Ba2Si (Pnma), holes | HSE06 with spin–orbit coupling | thermopower at 900 K for a doping level of 1e+19 cm⁻³: 143 μV/K | thermopower at 900 K for a doping level of 1e+20 cm⁻³: 232 μV/K | thermopower at 900 K for a doping level of 1e+21 cm⁻³: 120 μV/K